Computed values

r²SCAN+rVV10 predicts that Ag$_2$CaCl$_6$Cs$_2$ [C2/m] has an energy above hull of 56 meV/atom, a cohesive energy of 3.48 eV/atom and a density of 3.65 g/cm³.
r²SCAN+rVV10 gives C$_{14}$H$_{10}$F$_4$I$_2$N$_6$ [P2$_1$/c] an energy above hull of 331 meV/atom, a cohesive energy of 4.83 eV/atom, a density of 2.34 g/cm³ and a formation energy with spin-orbit coupling of -0.199 eV/atom.
r²SCAN+rVV10 gives Ca$_2$OSb$_2$Sr$_2$ [I4/mmm] an energy above hull of 0.0 meV/atom, a cohesive energy of 4.32 eV/atom, a density of 4.46 g/cm³ and a formation energy with spin-orbit coupling of -1.924 eV/atom.
r²SCAN+U predicts that B$_2$Li$_4$MnO$_6$ [Pnnm] has an energy above hull of 11 meV/atom and a density of 2.76 g/cm³.
r²SCAN+U+rVV10 gives Cl$_4$SW [P$\bar{1}$] an energy above hull of 42 meV/atom and a density of 3.86 g/cm³. Experiment gives it a density of 3.76 g/cm³ (single crystal, X-ray density, X-ray diffraction).
r²SCAN+U predicts that CaCuF$_6$Rb$_2$ [P4/mmm] has an energy above hull of 21 meV/atom and a density of 4.15 g/cm³.
r²SCAN+U+rVV10 gives Br$_6$KNiRb$_2$ [P2$_1$/c] an energy above hull of 98 meV/atom and a density of 3.81 g/cm³.
r²SCAN+rVV10 gives C$_{13}$H$_{17}$NO$_4$S [P2$_1$] an energy above hull of 227 meV/atom, a cohesive energy of 4.65 eV/atom and a density of 1.46 g/cm³.
r²SCAN+U gives K$_2$O$_6$PaPu [P4/mmm] an energy above hull of 15 meV/atom and a density of 6.73 g/cm³.
r²SCAN+rVV10 predicts that C15H11BrN2O [P-1] has an energy above hull of 223 meV/atom, a cohesive energy of 5.25 eV/atom and a density of 1.66 g/cm³.
r2SCAN gives Rb4IrO4 [I4/m] an energy above hull of 7 meV/atom, a cohesive energy of 3.72 eV/atom, a density of 5.28 g/cm³ and a formation energy with spin-orbit coupling of -1.341 eV/atom.
r²SCAN+rVV10 gives NbVS4 [Cmm2] an energy above hull of 43 meV/atom, a cohesive energy of 5.13 eV/atom and a density of 3.96 g/cm³.
r²SCAN+U predicts that Br$_8$PuSn$_2$Tl [P$\bar{1}$] has an energy above hull of 45 meV/atom and a density of 4.87 g/cm³.
r2SCAN predicts that Th3Sb2N2 [C2/m] has an energy above hull of 0.0 meV/atom, a cohesive energy of 6.26 eV/atom, a density of 9.23 g/cm³ and a formation energy with spin-orbit coupling of -1.625 eV/atom.
r²SCAN+rVV10 predicts that C$_{17}$H$_{12}$BrFN$_2$O$_2$ [P$\bar{1}$] has an energy above hull of 270 meV/atom, a cohesive energy of 5.23 eV/atom and a density of 1.71 g/cm³.
r2SCAN predicts that LiS$_2$ [P2$_1$/c] has an energy above hull of 39 meV/atom, a cohesive energy of 3.21 eV/atom and a density of 2.10 g/cm³.
r²SCAN+rVV10 predicts that Tl₅AsBr₈ [F-43m] has an energy above hull of 130 meV/atom, a cohesive energy of 2.60 eV/atom, a density of 5.12 g/cm³ and a formation energy with spin-orbit coupling of -0.636 eV/atom.
r2SCAN gives AlF$_6$Rh [R$\bar{3}$] an energy above hull of 40 meV/atom, a cohesive energy of 4.59 eV/atom and a density of 4.56 g/cm³.
r2SCAN gives Al5O3N3 [Pmm2] an energy above hull of 117 meV/atom, a cohesive energy of 5.99 eV/atom and a density of 3.01 g/cm³.
r2SCAN gives NaSr2ReO6 [P21/c] an energy above hull of 0.0 meV/atom, a cohesive energy of 5.45 eV/atom, a density of 5.92 g/cm³ and a formation energy with spin-orbit coupling of -2.520 eV/atom.
r²SCAN+rVV10 gives Bi$_2$Pb$_5$Se$_6$Te$_2$ [P$\bar{3}$m1] an energy above hull of 0.0 meV/atom, a cohesive energy of 3.35 eV/atom, a density of 7.98 g/cm³ and a formation energy with spin-orbit coupling of -0.463 eV/atom.
r²SCAN+rVV10 predicts that BH$_3$Se [Pmc2$_1$] has an energy above hull of 9 meV/atom, a cohesive energy of 3.29 eV/atom and a density of 2.48 g/cm³.
r2SCAN gives Ir$_2$Se$_3$ [R$\bar{3}$c] an energy above hull of 47 meV/atom, a cohesive energy of 4.69 eV/atom, a density of 10.81 g/cm³ and a formation energy with spin-orbit coupling of -0.320 eV/atom.
r²SCAN+U gives Li3Mn3Ti2O10 [P-1] an energy above hull of 55 meV/atom and a density of 3.95 g/cm³.
r2SCAN predicts that CuGe$_{12}$P$_3$Si$_{16}$ [P1] has an energy above hull of 70 meV/atom, a cohesive energy of 4.21 eV/atom and a density of 3.71 g/cm³.
r2SCAN predicts that CrH$_6$NaSr [F$\bar{4}$3m] has an energy above hull of 0.0 meV/atom, a cohesive energy of 2.65 eV/atom and a density of 2.66 g/cm³.
r²SCAN+rVV10 predicts that CsSrTaS4 [P21/m] has an energy above hull of 0.0 meV/atom, a cohesive energy of 5.04 eV/atom, a density of 4.06 g/cm³ and a formation energy with spin-orbit coupling of -1.698 eV/atom.
r²SCAN+U predicts that Ni$_7$O$_{21}$Sr$_9$ [P1] has an energy above hull of 10 meV/atom and a density of 5.49 g/cm³.
r²SCAN+rVV10 predicts that C4H7N3O5S [Cc] has an energy above hull of 96 meV/atom, a cohesive energy of 4.62 eV/atom and a density of 1.88 g/cm³.
r2SCAN gives ClLaMoO$_4$ [P2$_1$/c] an energy above hull of 0.0 meV/atom, a cohesive energy of 5.96 eV/atom and a density of 4.93 g/cm³.
r2SCAN gives Gd2PuO6 [P-3m1] an energy above hull of 16 meV/atom, a cohesive energy of 6.48 eV/atom, a density of 9.25 g/cm³ and a formation energy with spin-orbit coupling of -3.378 eV/atom.
r²SCAN+rVV10 predicts that Cl$_8$CsInZn$_2$ [R$\bar{3}$] has an energy above hull of 28 meV/atom, a cohesive energy of 3.04 eV/atom and a density of 3.52 g/cm³.